formula, space group, case, theory, transition level above valence band (+1/-1) [eV], transition level below conduction band (+1/-1) [eV]
Li2CaGeO4, #121, Sb dopant on a Ge site (Sb_Ge), r2SCAN with HSE06 band edges, 4.17, 2.01